L12 Pt3In (Pm-3m) by PBE -> cell volume 66.32 Å³, number of formula units Z 1
CsMg₄SbAs₂ (P4/mmm, #123) by r²SCAN -> cell volume (8 atoms) 231.2 Å³
MgCdSTe (Amm2) by r²SCAN (remark: doubtful: it relaxed to a cell whose proportions differ from the given one's by over 8%) -> cell volume 200.1 Å³, number of formula units Z 2, volume per atom 25.01 Å³
β-GaO(OH) (Pmn21) by HSE06 -> cell volume 63.28 Å³, number of formula units Z 2
TiAuZnGa (Pmmm, #47) by r²SCAN -> cell volume (Z = 1) 62.51 Å³, volume per atom 15.63 Å³
PtPb (P6₃/mmc, #194) by r²SCAN -> cell volume 89.28 Å³, number of formula units Z 2
CdHgSSe (Pmn2₁, #31) by PBEsol -> cell volume 213.6 Å³, number of formula units Z 2
SrSiO₃ (Pm-3m, #221) by rigid-ion Morse (force field) -> cell volume (5 atoms) 52.28 Å³
Sc₂In₂AlN₅ (Imm2, #44) by PET-MAD-S 1.6 (machine-learned potential) -> cell volume 225.0 Å³, number of formula units Z 2
SrCa₃Ag₆In₂ (R3m, #160) by r2SCAN+SOC -> cell volume (hexagonal axes) 843.0 Å³, number of atoms in the cell 36
AgCdGaTe₃ (I-42d, #122) by r2SCAN+rVV10 -> cell volume 1516 Å³, number of atoms in the cell 48, volume per atom 31.58 Å³
MgRh₃Te₆ (P-31m, #162) by r²SCAN -> cell volume (Z = 1) 247.2 Å³
CuSiPS (R3m) by HSE06+D3 -> cell volume (hexagonal axes) 206.4 Å³, number of atoms in the cell 12, volume per atom 17.20 Å³
KRbCa₂AsSb (P4mm, #99) by r2SCAN+D4 -> cell volume 221.0 Å³, number of formula units Z 1
Mg3CdO4 (P3m1) by WC -> cell volume 105.5 Å³, number of atoms in the cell 8
FePt (Pm-3m, #221) by MACE-MPA-0 (machine-learned potential) (remark: not the ground state) -> cell volume (2 atoms) 28.98 Å³
La2FeNiSi4 (Amm2) by r²SCAN -> cell volume 293.1 Å³, number of formula units Z 2
NbGe₂ (I4/mmm, #139) by BEEF-vdW -> cell volume (6 atoms) 99.61 Å³
CoHfF6 (C2/m) by r2SCAN+U+rVV10 -> cell volume (16 atoms) 208.3 Å³
Mg₁₁Ga₁₈S₃₆ (P1, #1) by HSE06 -> cell volume 1531 Å³, number of atoms in the cell 65
K₂Ac₃Te₄ (P-3m1, #164) by r²SCAN -> cell volume 399.4 Å³, number of formula units Z 1, volume per atom 44.38 Å³
Ta₃Nb (Fm-3m, #225) by r²SCAN -> cell volume 288.8 Å³, number of atoms in the cell 16
VPtAl₂ (P4/mmm, #123) by r2SCAN-L -> cell volume (Z = 1) 56.92 Å³
PbHg₄SeTe₄ (R3m, #160) by PBEsol -> cell volume (hexagonal axes) 1063 Å³, number of atoms in the cell 30
Li₃TlHg₂Te₄ (R3m, #160) by r²SCAN -> cell volume (hexagonal axes, 30 atoms) 897.0 Å³
NiCu₄Al₂ (R3m, #160) by r²SCAN -> cell volume (hexagonal axes, 21 atoms) 257.1 Å³
Ba₃Ti₂Tc₂O₁₁ (Cmm2, #35) by r2SCAN+U -> cell volume 459.7 Å³, number of formula units Z 2
MgAg₂SiS₄ (P-42m, #111) by r2SCAN+rVV10 -> cell volume 171.2 Å³, number of formula units Z 1
C₄H₄BI₃N₂ (P-1, #2) by rVV10 -> cell volume (Z = 2) 473.2 Å³
Mg₆Ti₂NbPb₃ (C2/m, #12) by LDA -> cell volume (Z = 2) 471.7 Å³
Li₂PtIn₈ (P4/mmm, #123) by r²SCAN -> cell volume 249.6 Å³, number of atoms in the cell 11
Zr2SiGeO8 (I-4) by PBE -> cell volume 252.0 Å³, number of atoms in the cell 24, volume per atom 10.50 Å³